Computed values

* full-Heusler ScPt₂Sn, (331) facet: r2SCAN work function 4.34 eV
* B2 ScRu in Pm3̄m, no. 221, (111) facet, top layer a half layer of Ru, then Sc: r2SCAN work function 3.81 eV
* Ca2Ir2O7 in Fd-3m, (100) surface, ending in 3 O (out of 5 O) over O: r2SCAN work function 6.24 eV
* Sr₃CaCu₄O₈ in Pmmm, no. 47, (001) facet, top layer CuO, then SrO, CuO and CaO: r2SCAN work function 5.91 eV
* TaCrSi in P6̄2m, no. 189, (112̄0) facet, top layer 2 Cr, then 3 Si: r2SCAN work function 3.91 eV
* FePt₂Ni in I4̄m2, no. 119, (100) facet, d_slab = 5.6 Å: PBEsol work function 5.07 eV
* Hf2Te3 in R-3, (0001) surface: r2SCAN work function 3.47 eV
* Y₆Sc₇Te₈Se₆ in R3̄, no. 148, (21̄1̄3) facet: r2SCAN work function 3.09 eV
* TiRuRhAl in F-43m, (110) surface, 8.5 Å film: HSE06 work function 4.33 eV
* TaPtCu in Imm2, no. 44, (110) facet: r2SCAN work function 4.92 eV
* Ca10Si6F in I-42m, (001) surface, ending in half a plane of Si2F over 2 Ca: r2SCAN work function 3.51 eV
* Hf₅Ru₄Ni in P4/mmm, no. 123, (110) facet, d_slab = 4.5 Å: r2SCAN+rVV10 work function 4.16 eV
* Mg4ZnGa, (110) film, about 12 Å thick, with Si for the outermost Ga: r2SCAN-L (remark: doubtful) work function 3.81 eV
* CaTlInSb2 in R-3m, (0001) surface: r2SCAN+rVV10 work function 3.86 eV
* body-centered cubic Nb, (321) facet: r2SCAN work function 4.09 eV; vs experiment: Nb (Im-3m): work function = 4.19 eV (thermionic)
* tetragonal BaNi₂As₂ in I4/mmm, no. 139, (001) facet, top layer a half layer of Ba, then As: r2SCAN work function 1.18 eV
* Ru₂B in P3̄m1, no. 164, (011̄3) facet: r2SCAN work function 4.65 eV
* Ni₃S₄ in Fd3̄m, no. 227, (100) facet, top layer Ni, then Ni₂S₄: r2SCAN work function 5.68 eV
* IrCu₂Al₇ in P4/mnc, no. 128, (110) facet: r2SCAN work function 4.09 eV
* V5Ga2C3 in R-3m, (10-11) surface, ending in V over C, Ga, V and V: r2SCAN work function 3.65 eV
* CsW₂ReTe₃ in P2₁/m, no. 11, (001) facet: r2SCAN+rVV10 work function 2.52 eV
* Rh₅Ni, (110) film, film thickness ~8 Å, {100}-oriented with respect to the parent cubic axes, Pt in place of the outermost Ni: r2SCAN work function 5.23 eV
* Sc₂Mn₃Ge in P6₃/mmc, no. 194, (101̄0) facet, d_slab = 4.2 Å: PBEsol work function 3.36 eV
* Rh₃Sn in I4/mmm, no. 139, (100) facet, d_slab = 7.9 Å: PBEsol work function 4.79 eV